In₄AlPAs₄ [I-4m2] by TASK -> hole mass (harmonic mean over directions) 0.173 m_e
nickel digermanide [Fm-3m] by DFT-HSE06 -> highest zone-centre vibration of the computed cell 207.9 cm⁻¹, Poisson's ratio (Hill average) 0.364, longitudinal speed of sound in a polycrystal 4.778 km/s, transverse speed of sound in a polycrystal 2.206 km/s, elastic Debye temperature 298.2 K